NpOI (space group P4/nmm) | r2SCAN+SOC (remark: other calculations of this phase find no net moment) | total magnetic moment per formula unit 3.87 μB
Mg25 S23 Te2 (space group Immm) | r²SCAN | total magnetic moment per formula unit 0.00 μB
V2MoFe (space group Pmma) | vdW-DF (remark: doubtful) | total magnetic moment per formula unit 0.50 μB
Ca7 Cu17 O24 (space group Pm) | r²SCAN | total magnetic moment per formula unit 1.00 μB
Ni3Rh2Pt3 (space group Immm) | r²SCAN | total magnetic moment per formula unit 5.71 μB
Ba1 Mg1 O6 Sr1 Te1 (space group F-43m) | r2SCANh | total magnetic moment per formula unit 0.00 μB
Mn5GePo3 (space group P4/nmm) | r2SCAN+rVV10 | total magnetic moment per formula unit 0.00 μB
Al4 Be2 Ru1 (space group Cmmm) | PBEsol | total magnetic moment per formula unit 0.00 μB
Al4 Ce1 Ir1 Si2 (space group P4/mmm) | LDA | total magnetic moment per formula unit 0.10 μB
I3 Rb1 V1 (space group P63/mmc) | r2SCAN+rVV10 | total magnetic moment per formula unit 0.00 μB
Ga3 Ge1 Y2 (space group Pmm2) | r2SCAN+rVV10 | total magnetic moment per formula unit 0.00 μB
HfTa2B6 (space group P6/mmm) | r²SCAN | total magnetic moment per formula unit 0.00 μB
Br6 Cs2 Sb1 (space group R-3m) | r²SCAN | total magnetic moment per formula unit 0.00 μB
F2 Mn1 Ni1 O2 (space group P2/c) | r2SCAN+U | total magnetic moment per formula unit 0.00 μB
Fe2PtPd (space group P4/mmm) | BLYP+SOC | total magnetic moment per formula unit 6.43 μB
L12 Fe3Ga | vdW-DF2 | total magnetic moment per formula unit 6.93 μB
Cu2 Li3 O4 (space group C2/m) | r²SCAN | total magnetic moment per formula unit 0.00 μB
Al3 Cu1 Ta1 W1 (space group P63mc) | r²SCAN | total magnetic moment per formula unit 0.00 μB
Zr3Fe4Al12 (space group P63/mmc) | r²SCAN (remark: the magnetic order is undecided) | total magnetic moment per formula unit 0.51 μB
Al1 F4 H2 Na1 Yb1 (space group P321) | r²SCAN | total magnetic moment per formula unit 0.00 μB
Lu3 Mg1 N1 (space group Pm-3m) | r²SCAN | total magnetic moment per formula unit 0.00 μB
Cs2NaNi3F12 (space group C2/m) | PBE+U (remark: another spin order may be lower) | total magnetic moment per formula unit 1.01 μB
AgIn8Ga7Al16O48 (space group P1) | HSE06 | total magnetic moment per formula unit 0.00 μB
Ca1 N2 Ni1 Sn1 (space group P21/m) | r²SCAN | total magnetic moment per formula unit 0.00 μB
ErO(NO3) (space group Aem2) | r2SCAN+rVV10 (remark: 4f moments left out) | total magnetic moment per formula unit 0.00 μB
Al1 N3 Ra3 (space group P21/c) | revTPSS | total magnetic moment per formula unit 0.00 μB
Cu6 In1 (space group Fm-3m) | r²SCAN | total magnetic moment per formula unit 0.00 μB
Co1 S2 (space group Pa-3) | PBE+D3 | total magnetic moment per formula unit 0.97 μB
F1 Se1 Y1 (space group P63/mmc) | r²SCAN | total magnetic moment per formula unit 0.00 μB
Hf3Zr3MnSn2 (space group P-62m) | r²SCAN | total magnetic moment per formula unit 0.00 μB
Co3AlNi2 (space group P3m1) | HISS (remark: another spin order may be lower) | total magnetic moment per formula unit 6.94 μB
Fe3 Si1 Te2 (space group P63/mmc) | HSE03 (remark: another spin order may be lower) | total magnetic moment per formula unit 7.58 μB